DFT results

## CuAl2-type Mo₂B
r2SCAN meta-GGA results
crystallographic density Dx: 9.24 g/cm3
cohesive energy per atom: 6.14 eV/atom
density of states at the Fermi level: 0.66 per eV per atom
lab value: density = 9.1 g/cm³